Calculations on orthorhombic LaCu5In7 (Imm2, #44) with r2SCAN yield a volume of 19.1 Å³ per atom.
Calculations on cubic Nb6CoRu (Pm-3, #200) with r2SCAN yield a volume of 16.7 Å³ per atom.